First-principles data

Q: What does r2SCAN give for the Pt electrode separated from the Ge(110) substrate by 2 ZnS planes?
A: The electron barrier is 0.872 eV.

Q: What does LDA give for Pt on Sb-terminated 3-atomic-layer AlP on Si(110)?
A: The electron barrier is 1.20 eV and the log10 of the density of mid-gap states is 13.14 per eV and cm².